First-principles data

| Formula | Symmetry | Method | Result |
|---|---|---|---|
| HfZrS2 | R-3m | r2SCAN+rVV10 | cell volume V (hexagonal axes) 207.6 Å³; number of atoms in the cell 12 |
| KWN2 | I-42d, No. 122 | r2SCAN+rVV10 | cell volume V (Z = 4) 287.8 Å³ |
| CoCuSi4 | R-3m | DFT (PBEsol) | cell volume V (hexagonal axes) 242.0 Å³; number of formula units Z 3; volume per atom 13.45 Å³ |
| HfNiGe2Si2 | C2, No. 5 | DFT (r2SCAN) | cell volume V 185.8 Å³; number of atoms in the cell 12 |